Formula; Symmetry; Case; Functional; Remark; Result
orthorhombic Ga13 Mg3; Amm2; -; r2SCAN meta-GGA; -; "optical reflectivity R at 450 nm 90 %; optical reflectivity R at 550 nm 90 %; optical reflectivity R at 633 nm 90 %; optical reflectivity R at 650 nm 90 %"
triclinic potassium trifluorostannate(II); P-1; -; r2SCAN meta-GGA; -; "stiffness matrix element C44 10.1 GPa; stiffness matrix element C55 8.5 GPa; stiffness matrix element C66 7.9 GPa; stiffness matrix element C14 -0.8 GPa; stiffness matrix element C15 0.7 GPa; stiffness matrix element C16 -1.4 GPa"
tetragonal Al1 Fe2 Ga1 Ir2 Zr2; P-4m2; -; r2SCAN meta-GGA; -; "average atomic basin volume of zirconium from Bader analysis 12.4 Å^3; average atomic basin volume of iron from Bader analysis 14.0 Å^3; average atomic basin volume of iridium from Bader analysis 24.6 Å^3; average atomic basin volume of gallium from Bader analysis 14.1 Å^3; average atomic basin volume of aluminum from Bader analysis 7.1 Å^3"
AcAl3(BO3)4; R32; -; r2SCAN with spin–orbit coupling; -; "valence-band spin splitting 1 meV; spin-splitting parameter α of the valence band 0.06 eV Å; conduction-band spin splitting 1 meV"
monoclinic Ce1 Na2 Pm1 S4; P2/m; -; r2SCAN meta-GGA; 4f levels left out; "energy above hull (E_hull) 0.0 meV/atom; density 3.89 g/cm³; M_tot (excl. Pm 4f) 1 μB per formula unit"
Ti3P-type Ta3Si; -; Rh at infinite dilution; r2SCAN meta-GGA; -; "solution energy of Rh relative to its pure element -0.19 eV; solution enthalpy ΔH_sol of Rh at the solid solubility limit 1.07 eV; ΔV_rel(Rh) 3.2 Å^3; E_bind(Rh–vac) 0.19 eV"
rhombohedral As1 Li1 Sn1; R-3m; -; r2SCAN+rVV10; -; net magnetic moment μ 0.00 μB/atom
rhombohedral Mo1 N3 V2; R32; -; r2SCAN meta-GGA; -; atomic volume 9.0 Å³ per atom
orthorhombic Au1 Cu1 Ga1 Ge1 La1; Imm2; m/n superlattice, m = 1, n = 1; r2SCAN meta-GGA; -; density of states within about 0.4 eV of the Fermi energy 0.353 states/eV per atom
Mg3Ir3Ga2; Immm; -; r2SCAN meta-GGA; -; "ε″ (interband, 3 eV) 12; ε″ (interband, 5 eV) 8.1"
monoclinic Ba7 Pd3 Sr1 (11-1) surface; Cm; top layer 2 Ba, then Pd, 2 Ba and 2 Ba; r2SCAN+rVV10; -; electron work function 2.43 eV
orthorhombic Li1 Mn1 O9 P3; P212121; -; r2SCAN+U; -; "hole eff. mass (a direction) 14 m0; effective mass of holes in the c direction 42 m0"
K2Li4PSb; Pmm2; -; PET-MAD-S 1.6 (machine-learned potential); -; wavenumber of the lowest-lying optical phonon at the Brillouin zone centre (negative if imaginary) 73.93 cm^-1
tetragonal Ag1 Na4; I41/a; -; r2SCAN meta-GGA; -; product of resistivity and electron mean free path along the least favourable axis 22.1 ×10⁻¹⁶ Ω m²
hexagonal Gd6 Ni1 Te2; P-62m; -; r2SCAN+rVV10; -; "gadolinium phonon band centre 89 cm^-1; nickel phonon band centre 113 cm^-1; tellurium phonon band centre 106 cm^-1"
calcium/CdZnTe2 (001) interface; -; -; r2SCAN with HSE06 band edges; "this method failed a lab check: a barrier's change between two contacts on one III–V crystal; this method failed a lab check: a barrier's change between two nitrides or other such compounds on Si or Ge"; φ_Bp 1.49 eV
monoclinic ordered PdTe1.5Se0.5; C2/m; -; r2SCAN+rVV10; -; "Pd 4d projected DOS at the Fermi level (states/eV per Pd atom) 0.23; Te 5s projected DOS at the Fermi level (states/eV per Te atom) 0.018; Te 5p projected DOS at the Fermi level (states/eV per Te atom) 0.43; Se 4p projected DOS at the Fermi level (states/eV per Se atom) 0.32"
tetragonal Hf1 Sb1 Sc1; P4/nmm; tungsten-on-scandium substitution, 1 out of 8; HSE06 hybrid DFT; -; substitution energy 3.35 eV
tetragonal Co2 Fe1 Ti1; P4/mmm; -; r2SCAN with spin–orbit coupling; -; magnetic polarization J (spin only) 1.34 T
Pd5ZnP; P4/mmm; -; r2SCAN meta-GGA; -; "Drude plasma frequency 4.7 eV; square root of the mean-square Fermi velocity 0.66 ×10⁶ m/s; N_↑(E_F) + N_↓(E_F) 0.28 per eV per atom; electron–phonon coupling constant λ 0.22; electron–phonon transport coupling constant λ_tr 0.23; phonon energy at which the cumulative transport electron-phonon coupling reaches half its total 13 meV"
Im-3m Ra(100) on I4/mmm Ba4As2O(001); -; -; r2SCAN+rVV10 with HSE06 band edges; this method failed a lab check: a barrier's change between two metals on one substrate; "φ_Bn -0.38 eV; φ_Bp 1.51 eV"
Sr2Pt6GeAs; C2/m; -; r2SCAN meta-GGA; -; E_f -0.73 eV/atom
trigonal Ag2 Ba1 La1 Sb2; P-3m1; -; r2SCAN+rVV10; -; "average atomic basin volume of barium from Bader analysis 28.8 Å^3; average atomic basin volume of lanthanum from Bader analysis 23.8 Å^3; average atomic basin volume of silver from Bader analysis 24.7 Å^3; average atomic basin volume of antimony from Bader analysis 35.8 Å^3"
PtAu3; P4/mmm; -; PBEsol+SOC; -; "density of states within about 0.2 eV of the Fermi energy 0.478 states/eV per atom; ⟨v_F⟩ 6.720 10⁵ m/s"